Simulation summary

crystal  case  method  remark  result
melt-quenched amorphous hafnium-oxygen (33.3 at.% Hf and 66.7 at.% O)  Te substituting for Hf, mean over sites, Fermi level at the valence band's top, against trigonal Te and hcp Hf  r2SCAN meta-GGA  the same calculation in HSE06 failed its lab check; a learned potential made the glass  ΔE_f (charge state +2) 6.08 eV; ΔE_f (charge state +1) 7.81 eV; ΔE_f (charge state 0) 8.93 eV; ΔE_f (charge state -1) 12.14 eV
amorphous Al2O3  interstitial N, mean over sites, Fermi level at the valence band's top, against N2 molecules  HSE06 hybrid DFT  this method failed its lab check; a learned potential made the glass  ΔE_f (charge state +1) 2.43 eV; ΔE_f (charge state 0) 4.20 eV; ΔE_f (charge state -1) 7.00 eV; ΔE_f (charge state -2) 10.27 eV; ΔE_f (charge state -3) 13.82 eV